Simulation summary

LiCaZn4Ga2Al2 in C222 / optPBE-vdW / unit cell volume: 380.5 Å³ / number of formula units Z: 2
HgCdSTe in P3m1 / r²SCAN+D3(BJ) / unit cell volume (4 atoms): 119.2 Å³ / volume per atom: 29.80 Å³
Fe2Ni2O5 in C2/m / r²SCAN+U / unit cell volume: 368.6 Å³ / number of atoms in the cell: 36
Cs2NiO2(O2) in C2/c / r²SCAN+U / unit cell volume (28 atoms): 637.3 Å³ / volume per atom: 22.76 Å³
FeSbOF5 in Imma / r²SCAN+U / unit cell volume (32 atoms): 610.6 Å³
In6Tl2PdHo2 in P4/mmm / r2SCAN / unit cell volume (11 atoms): 263.7 Å³
MoTaTi3 in C2/m / r2SCAN / unit cell volume (20 atoms): 338.0 Å³
In2AlAs3 in Cmcm / PBEsol / unit cell volume (24 atoms): 509.3 Å³ / volume per atom: 21.22 Å³
In2Ga2AsBi3 in Pmm2 / N12 / unit cell volume (8 atoms): 262.8 Å³
Li2TaNbS6 in R-3 / PBEsol / unit cell volume (hexagonal axes): 553.0 Å³ / number of atoms in the cell: 30
Sn2ZnO3 in P4/nmm / rev-vdW-DF2 / unit cell volume: 207.7 Å³ / number of atoms in the cell: 12
AlGa2P2As in Fmmm / GFN1-xTB (tight binding) / unit cell volume (24 atoms): 432.3 Å³
B4N3As in Imm2 / PBE+D3(BJ) / unit cell volume (16 atoms): 173.6 Å³
InY2KTe4 in R-3m / r²SCAN+rVV10 / unit cell volume (hexagonal axes): 818.6 Å³ / number of formula units Z: 3
InCuNi2 in P4/mmm / PBEsol / unit cell volume (4 atoms): 51.11 Å³
V3KTe3 in P-1 / r²SCAN+rVV10 / unit cell volume: 362.9 Å³ / number of atoms in the cell: 14